Simulation summary

tetragonal Au$_{5}$Zn$_{4}$Ga in P4/mmm by DFT (r2SCAN) -> electrons per atom (filled shells, Ga 4p) 2.4, band centre from the Fermi level (filled shells, Ga 4p) -4.47 eV
tetragonal ordered TaW$_{0.2}$Mo$_{0.8}$ in P4/mmm by DFT (r2SCAN) -> electrons per atom (filled shells, Ta 5d) 3.9, band centre from the Fermi level (filled shells, Ta 5d) -2.05 eV, electrons per atom (filled shells, W 5d) 5.0, band centre from the Fermi level (filled shells, W 5d) -2.06 eV, electrons per atom (filled shells, Mo 4d) 5.3, band centre from the Fermi level (filled shells, Mo 4d) -1.95 eV
orthorhombic BaRh$_{2}$O$_{4}$ in Pmmn by DFT (r2SCAN) -> electrons per atom (filled shells, Ba 5p) 5.8, band centre from the valence band top (filled shells, Ba 5p) -12.54 eV, electrons per atom (filled shells, Rh 4d) 7.3, band centre from the valence band top (filled shells, Rh 4d) -2.35 eV, electrons per atom (filled shells, O 2p) 4.9, band centre from the valence band top (filled shells, O 2p) -4.32 eV
Sr2Ag7In12 in P-6 by DFT (r2SCAN) -> electrons per atom (filled shells, Ag 4d) 9.8, band centre from the Fermi level (filled shells, Ag 4d) -5.36 eV, electrons per atom (filled shells, In 5s) 1.3, band centre from the Fermi level (filled shells, In 5s) -5.35 eV, electrons per atom (filled shells, In 5p) 2.2, band centre from the Fermi level (filled shells, In 5p) -3.10 eV
monoclinic Sc$_{3}$Cu$_{2}$Ga$_{4}$ in C2/m by DFT (r2SCAN) -> electrons per atom (filled shells, Sc 3d) 1.9, band centre from the Fermi level (filled shells, Sc 3d) -2.04 eV, electrons per atom (filled shells, Cu 3d) 9.7, band centre from the Fermi level (filled shells, Cu 3d) -3.47 eV, electrons per atom (filled shells, Ga 4s) 1.1, band centre from the Fermi level (filled shells, Ga 4s) -6.97 eV
RbKUO4 in I4mm by DFT (r2SCAN) -> electrons per atom (filled shells, Rb 4p) 5.9, band centre from the valence band top (filled shells, Rb 4p) -9.53 eV, electrons per atom (filled shells, K 3p) 6.0, band centre from the valence band top (filled shells, K 3p) -12.53 eV, electrons per atom (filled shells, U 6d) 1.7, band centre from the valence band top (filled shells, U 6d) -3.15 eV
tetragonal BaPd$_{4}$SnAs$_{2}$ in P4/mmm by DFT (r2SCAN) -> electrons per atom (filled shells, Sn 5p) 2.6, band centre from the Fermi level (filled shells, Sn 5p) -3.66 eV, electrons per atom (filled shells, As 4s) 1.7, band centre from the Fermi level (filled shells, As 4s) -11.23 eV, electrons per atom (filled shells, As 4p) 3.8, band centre from the Fermi level (filled shells, As 4p) -3.44 eV
monoclinic Ni$_{7}$Ge$_{8}$ in P2/m by DFT (r2SCAN) -> electrons per atom (filled shells, Ni 3d) 8.9, band centre from the Fermi level (filled shells, Ni 3d) -2.45 eV, electrons per atom (filled shells, Ge 4s) 1.5, band centre from the Fermi level (filled shells, Ge 4s) -9.08 eV, electrons per atom (filled shells, Ge 4p) 2.8, band centre from the Fermi level (filled shells, Ge 4p) -4.19 eV
monoclinic Na$_{3}$ScSb$_{2}$Te$_{6}$ in C2/m by r2SCAN+rVV10 -> electrons per atom (filled shells, Sc 3d) 1.6, band centre from the valence band top (filled shells, Sc 3d) -2.12 eV, electrons per atom (filled shells, Sb 5s) 1.9, band centre from the valence band top (filled shells, Sb 5s) -8.61 eV, electrons per atom (filled shells, Sb 5p) 2.6, electrons per atom (filled shells, Te 5s) 1.8
monoclinic K$_{3}$Y$_{2}$BiS$_{6}$ in C2/m by r2SCAN+rVV10 -> electrons per atom (filled shells, K 3p) 6.0, band centre from the valence band top (filled shells, K 3p) -12.86 eV, electrons per atom (filled shells, Y 4d) 1.7, electrons per atom (filled shells, Bi 6s) 2.0, band centre from the valence band top (filled shells, Bi 6s) -9.30 eV, electrons per atom (filled shells, Bi 6p) 2.1
Mg13Ga16 in I-43m by DFT (r2SCAN) -> electrons per atom (filled shells, Ga 4s) 1.4, band centre from the Fermi level (filled shells, Ga 4s) -5.99 eV, electrons per atom (filled shells, Ga 4p) 2.5, band centre from the Fermi level (filled shells, Ga 4p) -3.66 eV
trigonal Tl$_{2}$SnAs$_{2}$O$_{6}$ in P-3m1 by r2SCAN+rVV10 -> electrons per atom (filled shells, Tl 6s) 1.8, band centre from the valence band top (filled shells, Tl 6s) -3.51 eV, electrons per atom (filled shells, Tl 6p) 0.7, band centre from the valence band top (filled shells, Tl 6p) -2.77 eV, electrons per atom (filled shells, Sn 5s) 0.7, band centre from the valence band top (filled shells, Sn 5s) -7.40 eV
orthorhombic YInTe$_{2}$ in Pmmn by r2SCAN+rVV10 -> electrons per atom (filled shells, Te 5p) 4.5, band centre from the valence band top (filled shells, Te 5p) -3.18 eV
Zr8Co3Au in C222 by DFT (r2SCAN) -> electrons per atom (filled shells, Zr 4d) 3.1, band centre from the Fermi level (filled shells, Zr 4d) -1.57 eV, electrons per atom (filled shells, Co 3d) 7.9, band centre from the Fermi level (filled shells, Co 3d) -1.98 eV, electrons per atom (filled shells, Au 5d) 9.4, band centre from the Fermi level (filled shells, Au 5d) -5.95 eV
orthorhombic RbIn$_{2}$SnBr$_{5}$ in Cmc2$_{1}$ by r2SCAN+rVV10 -> electrons per atom (filled shells, Rb 4p) 6.0, band centre from the valence band top (filled shells, Rb 4p) -10.85 eV, electrons per atom (filled shells, In 5s) 1.9, band centre from the valence band top (filled shells, In 5s) -2.54 eV, electrons per atom (filled shells, In 5p) 0.9, electrons per atom (filled shells, Sn 5s) 2.0
tetragonal Ti$_{4}$Sn$_{2}$N in I4/mmm by DFT (r2SCAN) -> electrons per atom (filled shells, N 2p) 4.1, band centre from the Fermi level (filled shells, N 2p) -5.76 eV
orthorhombic CuZn$_{2}$Ga in Cmcm by DFT (r2SCAN) -> electrons per atom (filled shells, Cu 3d) 9.7, band centre from the Fermi level (filled shells, Cu 3d) -4.29 eV, electrons per atom (filled shells, Zn 3d) 10, band centre from the Fermi level (filled shells, Zn 3d) -8.14 eV, electrons per atom (filled shells, Ga 4s) 1.5, band centre from the Fermi level (filled shells, Ga 4s) -7.13 eV
LaBS3 in Pna21 by DFT (r2SCAN) -> electrons per atom (filled shells, La 5d) 1.6, electrons per atom (filled shells, La 4f) 0.2, band centre from the valence band top (filled shells, La 4f) -1.37 eV, electrons per atom (filled shells, B 2p) 2.3, electrons per atom (filled shells, S 3p) 4.5, band centre from the valence band top (filled shells, S 3p) -2.15 eV
monoclinic Pd$_{3}$Pt$_{2}$Sn$_{2}$ in C2/m by DFT (r2SCAN) -> electrons per atom (filled shells, Pd 4d) 9.4, band centre from the Fermi level (filled shells, Pd 4d) -2.88 eV, electrons per atom (filled shells, Pt 5d) 9.1, band centre from the Fermi level (filled shells, Pt 5d) -3.27 eV, electrons per atom (filled shells, Sn 5s) 1.3, band centre from the Fermi level (filled shells, Sn 5s) -8.45 eV
tetragonal Mn$_{15}$Co$_{4}$Ga in P4/mmm by DFT (r2SCAN) -> electrons per atom (filled shells, Ga 4p) 3.1, band centre from the Fermi level (filled shells, Ga 4p) -3.60 eV
Ba5AgSi2 in I4/mcm by DFT (r2SCAN) -> electrons per atom (filled shells, Ba 5p) 6.0, band centre from the Fermi level (filled shells, Ba 5p) -14.29 eV, electrons per atom (filled shells, Ag 4d) 9.9, band centre from the Fermi level (filled shells, Ag 4d) -4.61 eV, electrons per atom (filled shells, Si 3p) 4.0, band centre from the Fermi level (filled shells, Si 3p) -1.52 eV
tetragonal Cu$_{5}$InSi in P4/mmm by DFT (r2SCAN) -> electrons per atom (filled shells, Cu 3d) 9.7, band centre from the Fermi level (filled shells, Cu 3d) -3.40 eV, electrons per atom (filled shells, In 5s) 1.3, band centre from the Fermi level (filled shells, In 5s) -6.48 eV, electrons per atom (filled shells, In 5p) 2.9, band centre from the Fermi level (filled shells, In 5p) -3.51 eV
orthorhombic SrAg$_{3}$In$_{3}$ in Pmmn by DFT (r2SCAN) -> electrons per atom (filled shells, Ag 4d) 9.8, band centre from the Fermi level (filled shells, Ag 4d) -5.17 eV, electrons per atom (filled shells, In 5s) 1.4, band centre from the Fermi level (filled shells, In 5s) -5.44 eV, electrons per atom (filled shells, In 5p) 2.4, band centre from the Fermi level (filled shells, In 5p) -2.67 eV
monoclinic Sc$_{3}$Ag$_{8}$ in C2/m by DFT (r2SCAN) -> electrons per atom (filled shells, Sc 3d) 1.9, band centre from the Fermi level (filled shells, Sc 3d) -2.11 eV, electrons per atom (filled shells, Ag 4d) 9.8, band centre from the Fermi level (filled shells, Ag 4d) -5.25 eV
La3MgAl in Cmcm by DFT (r2SCAN) -> electrons per atom (filled shells, La 5d) 2.4, band centre from the Fermi level (filled shells, La 5d) -1.23 eV, electrons per atom (filled shells, La 4f) 0.1, band centre from the Fermi level (filled shells, La 4f) -0.74 eV, electrons per atom (filled shells, Al 3p) 2.2, band centre from the Fermi level (filled shells, Al 3p) -1.36 eV
tetragonal Fe$_{2}$NbGa in P4/mmm by DFT (r2SCAN) -> electrons per atom (filled shells, Fe 3d) 6.8, band centre from the Fermi level (filled shells, Fe 3d) -2.52 eV, electrons per atom (filled shells, Nb 4d) 4.4, band centre from the Fermi level (filled shells, Nb 4d) -2.84 eV, electrons per atom (filled shells, Ga 4s) 1.1, band centre from the Fermi level (filled shells, Ga 4s) -7.50 eV
C19H15ClN2O in P-1 by r2SCAN+rVV10 -> electrons per atom (filled shells, C 2p) 2.8, band centre from the valence band top (filled shells, C 2p) -5.64 eV, electrons per atom (filled shells, H 1s) 0.7, band centre from the valence band top (filled shells, H 1s) -6.73 eV, electrons per atom (filled shells, O 2p) 4.1, band centre from the valence band top (filled shells, O 2p) -6.41 eV
Ca2Pd3CuAs4 in P-4m2 by DFT (r2SCAN) -> electrons per atom (filled shells, As 4p) 3.9, band centre from the Fermi level (filled shells, As 4p) -3.71 eV
monoclinic C$_{13}$H$_{9}$ClFNO in Cc by r2SCAN+rVV10 -> electrons per atom (filled shells, C 2p) 2.7, band centre from the valence band top (filled shells, C 2p) -4.63 eV, electrons per atom (filled shells, H 1s) 0.7, band centre from the valence band top (filled shells, H 1s) -5.73 eV, electrons per atom (filled shells, O 2p) 4.7, band centre from the valence band top (filled shells, O 2p) -2.99 eV
monoclinic RbLa(NH$_{2}$)$_{4}$ in C2/c by DFT (r2SCAN) -> electrons per atom (filled shells, Rb 4p) 6.0, band centre from the valence band top (filled shells, Rb 4p) -10.25 eV, electrons per atom (filled shells, La 5d) 1.2, band centre from the valence band top (filled shells, La 5d) -2.23 eV, electrons per atom (filled shells, La 4f) 0.2, band centre from the valence band top (filled shells, La 4f) -1.24 eV
rhombohedral Sc$_{4}$Co$_{2}$CuGa in R-3m by DFT (r2SCAN) -> electrons per atom (filled shells, Sc 3d) 1.9, band centre from the Fermi level (filled shells, Sc 3d) -1.79 eV, electrons per atom (filled shells, Co 3d) 7.8, band centre from the Fermi level (filled shells, Co 3d) -2.05 eV, electrons per atom (filled shells, Cu 3d) 9.7, band centre from the Fermi level (filled shells, Cu 3d) -3.38 eV
tetragonal KAcSnO$_{4}$ in I4mm by DFT (r2SCAN) -> electrons per atom (filled shells, K 3p) 5.9, band centre from the valence band top (filled shells, K 3p) -11.40 eV, electrons per atom (filled shells, Ac 6d) 1.1, band centre from the valence band top (filled shells, Ac 6d) -1.71 eV, electrons per atom (filled shells, Ac 5f) 0.4, band centre from the valence band top (filled shells, Ac 5f) -1.48 eV